- Ti$_{3}$MoCo$_{2}$Si$_{3}$ (Amm2, #38), substitutional niobium on the titanium site ($\mathrm{Nb_{Ti}}$) (site 2 of 2), substitution level 1/12: hybrid DFT (HSE06) density of states N(E) averaged over approximately E$_{F}$ ± 0.4 eV 0.356 states/eV per atom
- Sr2CaWO6 (P21/c), at 600 K: DFT (r2SCAN) ω at 50% κ$_{ph}$ accumulation 54 cm⁻¹, ω at 90% κ$_{ph}$ accumulation 229 cm⁻¹
- ScTi$_{2}$N$_{2}$ (P$\bar{3}$m1, #164): DFT (r2SCAN) formation energy per atom -1.63 eV atom⁻¹
- BaBiSe$_{3}$ (C2/m, #12): r2SCAN+rVV10 V$_{zz}$(Ba) 9.47 ×10²¹ V/m², EFG asymmetry parameter η at the Ba site 0.96, magnitude of the Ba quadrupole coupling constant 54.0 MHz, maximum barium nuclear quadrupole resonance (NQR) frequency 30.9 MHz, V$_{zz}$(Bi) -35.1 ×10²¹ V/m², EFG asymmetry parameter η at the Bi site 0.10
- Gd$_{3}$InO$_{6}$ (R$\bar{3}$, #148): a test of r2SCAN's magnetic order (no splitting calculated) (remark: not an altermagnet) average altermagnetic spin splitting (HSE06) 0.000 eV
- SrCa$_{2}$ZnSe$_{4}$ (Cmcm, #63): r2SCAN+rVV10 average electron effective mass 0.40 mₑ
- TaMnPt2 (P4/mmm): DFT (r2SCAN) electronic density of states N(E$_{F}$) with SO coupling 0.29 per eV per atom, E$_{coh}$ (SOC) 5.88 eV atom⁻¹
- Hf9TiIn2 (P4/mmm), Zr substituting for Hf (site 2 of 4), 1 in 18: DFT (PBEsol) ΔE$_{sub}$ -0.12 eV
- Cs$_{2}$CaCuCl$_{6}$ (I4/mmm, #139): hybrid DFT (HSE06) largest magnitude of the magnetisation integrated over one Cu-centred atomic sphere 0.72 μ_B
- Mg2Pd4SnSb (R-3m): DFT (r2SCAN) DOS(E$_{F}$) 0.34 per eV per atom
- SrPbIn$_{4}$I$_{8}$ (I$\bar{4}$, #82): r2SCAN+rVV10 formation energy per atom -0.83 eV atom⁻¹
- K$_{2}$ScCrO$_{4}$ (P2/m, #10): hybrid DFT (HSE06) largest magnitude of the magnetisation integrated over one Cr-centred atomic sphere 2.54 μ_B
- orthorhombic KSCN, holes: HSE06+SOC S at carrier concentration 1e+18 cm⁻³ and T = 900 K 751 uV/K, S at carrier concentration 1e+19 cm⁻³ and T = 900 K 553 uV/K, S at carrier concentration 1e+20 cm⁻³ and T = 900 K 355 uV/K, S at carrier concentration 1e+21 cm⁻³ and T = 900 K 163 uV/K
- K$_{2}$ZnGeTe$_{4}$ (I$\bar{4}$2m, #121): MPB, on r2SCAN with the gap of HSE06 (remark: the shortest wavelength that was tried) short-wavelength limit of anomalous group-velocity dispersion in a waveguide 1238 nm
- Cu2CdSiSe4 (Pmn21): r2SCAN+SOC (remark: The undoped crystal's own electrons and holes change the coefficient by 10 μV/K or more up to 10¹⁸ per cm³ at 900 K, and the second set's often at heavier doping and lower temperature too. Those values hang on the gap, and on giving electrons and holes the same relaxation time. r2SCAN usually makes a gap too narrow. HSE06 gives these bands a gap of 1.53 eV) intrinsic Seebeck coefficient along the a axis at 600 K -400 uV/K, intrinsic Seebeck coefficient along the a axis at 900 K -290 uV/K, b-axis Seebeck coefficient α$_{b}$ (undoped, T = 600 K) -597 uV/K, b-axis Seebeck coefficient α$_{b}$ (undoped, T = 900 K) -408 uV/K, Seebeck coefficient along c at zero doping and T = 600 K -582 uV/K, Seebeck coefficient along c at zero doping and T = 900 K -386 uV/K
- ordered BaSe$_{0.5}$S$_{0.5}$ (R$\bar{3}$m, #166), conduction electrons: HSE06+SOC S at carrier concentration 1e+18 cm⁻³ and T = 900 K -640 uV/K, S at carrier concentration 1e+19 cm⁻³ and T = 900 K -442 uV/K, S at carrier concentration 1e+20 cm⁻³ and T = 900 K -249 uV/K, S at carrier concentration 1e+21 cm⁻³ and T = 900 K -92 uV/K